{"compound": "PbHgZnS3", "space_group": "C2", "method": "r2SCAN meta-GGA", "cell volume V (24 atoms) [Å³]": 558.0}
{"compound": "KYCo2O5", "space_group": "P4/mmm", "method": "r2SCAN+U+rVV10", "volume of the unit cell (Z = 1) [Å³]": 108.1}
{"compound": "RuPtNi3Al5", "space_group": "P4mm", "method": "r2SCAN meta-GGA", "unit cell volume [Å³]": 126.0, "number of atoms in the cell": 10, "volume per atom [Å³]": 12.60}
{"compound": "BaPd5", "space_group": "P6/mmm", "method": "r2SCAN meta-GGA", "unit cell volume (6 atoms) [Å³]": 116.2, "volume per atom [Å³]": 19.36}
{"compound": "CsTaBr6", "space_group": "R-3", "method": "r2SCAN meta-GGA", "unit cell volume (hexagonal axes, Z = 3) [Å³]": 931.2}
{"compound": "FePt3Ni2", "space_group": "P2/m", "method": "DFT (PBEsol)", "unit cell volume [Å³]": 156.4, "number of atoms in the cell": 12}
{"compound": "MnTe2", "space_group": "P-3m1", "method": "r2SCAN+rVV10", "unit-cell volume (Z = 1) [Å³]": 78.90, "volume per atom [Å³]": 26.30}
{"compound": "Ta4V4FeCo3", "space_group": "P422", "method": "r2SCAN meta-GGA", "unit-cell volume [Å³]": 335.3, "number of atoms in the cell": 24, "volume per atom [Å³]": 13.97}
{"compound": "NiCuAg3", "space_group": "Cm", "method": "EAM (force field)", "unit cell volume (Z = 2) [Å³]": 152.5}
{"compound": "Ca4Ag2N", "space_group": "I41/amd", "method": "r2SCAN meta-GGA", "unit cell volume (Z = 4) [Å³]": 665.3}
{"compound": "In3Zr6N4", "space_group": "P63/mmc", "method": "r2SCAN meta-GGA", "volume of the conventional unit cell [Å³]": 424.1, "number of atoms in the cell": 26}
{"compound": "LiAl(SeO4)2", "space_group": "C2/m", "method": "r2SCAN meta-GGA", "cell volume (24 atoms) [Å³]": 277.4, "volume per atom [Å³]": 11.56}